Computed values

VSi₂O₆ in C2/c, #15, (001) facet, 10.0 Å thick by HSE12s -> net spin moment 0.11 μB per atom
SrCaMnSeO₆ in I-4, #82 by optB88-vdW+U (remark: not the ground state) -> net spin moment 0.30 μB per atom
GeW₂O₇ in P-1, #2 by r2SCAN+U+rVV10 -> net spin moment 0.00 μB per atom
MnNi₃Ge₂ in P6₃/mmc, #194 by r2SCAN meta-GGA -> net spin moment 0.00 μB per atom
green phase BaGd₂CuO₅ by revPBE+D3 (remark: in its own antiferromagnetic order) -> net spin moment 0.00 μB per atom
Ba₃LaPu₂O₉ in C2/m, #12 by r2SCAN meta-GGA -> net spin moment 0.00 μB per atom
Cs3TlPu2Cl9 in C2/m by r2SCAN+rVV10 -> net spin moment 0.73 μB per atom
VCrFe₂ in F-43m, #216, (110) facet, 6.0 Å thick by DFT (PBEsol) (remark: doubtful) -> net spin moment 0.65 μB per atom
quadruple perovskite YCu₃Mn₄O₁₂ by r2SCAN meta-GGA -> net spin moment 0.50 μB per atom [experiment: saturation moment per atom = 0.47 μB (distorted perovskite, NaMn7O12 type, 4.2 K, magnetisation isotherms)]
Sr₂MnTaO₆ in C2/m, #12 by r2SCAN+U -> net spin moment 0.00 μB per atom
CrCu3Te2Se2 in Cmm2 by r2SCAN meta-GGA -> net spin moment 0.13 μB per atom
Sr₂Ca₄La in P3m1, #156 by r2SCAN meta-GGA -> net spin moment 0.00 μB per atom
BaTa₇O₉ in P4/mmm, #123 by r2SCAN meta-GGA -> net spin moment 0.00 μB per atom
TiMnPt₂ in P4/mmm, #123, with the lattice vectors of ZrMnPt₂ by DFT (PBEsol) (remark: doubtful) -> net spin moment 0.71 μB per atom
CaFe4P12 in Im-3 by r2SCAN meta-GGA -> net spin moment 0.10 μB per atom
MgB4N4 in P-3m1 by r2SCAN meta-GGA -> net spin moment 0.00 μB per atom